{"compound": "Nb3S2", "space_group": "I4/mmm", "method": "HSE06+D3(BJ)", "electronic DOS in a window of about ±0.4 eV centered on the Fermi energy [states/eV per atom]": 0.397}